Calculated properties

Within PBEsol, Fe2TiSi (Fm-3m) (temperature: 300) is found to have a κL along the c axis at room temperature from the phonon BTE with PBEsol of 62.85 W m⁻¹ K⁻¹.